First-principles data

Ba6Br2S3Se [C2/m, monoclinic] by r2SCAN+rVV10 -> states at the Fermi level 0.34 per eV per atom
Ca3Pd2Zn7 [R-3m, rhombohedral] by r2SCAN -> states at the Fermi level 0.48 per eV per atom
AuBaMg4 [Pmma, orthorhombic] by r2SCAN -> states at the Fermi level 0.63 per eV per atom
CoFe6Ge [P4/mmm, tetragonal] by r2SCAN -> states at the Fermi level 0.56 per eV per atom